DFT results

1. TbPO4 in I41/amd, O vacancy, in the growth that favours it most: r2SCAN with HSE06 band edges (remark: further charges may be stable) formation energy in the +2 charge state with the Fermi level at the valence band maximum -4.32 eV, formation energy in the +1 charge state with the Fermi level at the valence band maximum -1.34 eV, formation energy in the 0 charge state with the Fermi level at the valence band maximum 1.27 eV, formation energy in the -1 charge state with the Fermi level at the valence band maximum 8.19 eV
2. zinc-blende GeSi, S substitutional on Ge, in the growth that favours it most: r2SCAN with HSE06 band edges (remark: further charges may be stable) formation energy in the +2 charge state with the Fermi level at the valence band maximum 1.98 eV, formation energy in the +1 charge state with the Fermi level at the valence band maximum 2.23 eV, formation energy in the 0 charge state with the Fermi level at the valence band maximum 2.96 eV
3. SnTe in Pnma, No. 62, H in an interstitial position, in the growth that favours it most: r2SCAN+rVV10 with HSE06 band edges (remark: further charges may be stable) formation energy in the +1 charge state with the Fermi level at the valence band maximum 1.41 eV, formation energy in the -1 charge state with the Fermi level at the valence band maximum 2.16 eV
4. Be2Si2AsP3 in C2, No. 5, Al substitutional on Be, in the growth that favours it most: r2SCAN with HSE06 band edges formation energy in the +1 charge state with the Fermi level at the valence band maximum -0.51 eV, formation energy in the 0 charge state with the Fermi level at the valence band maximum 1.12 eV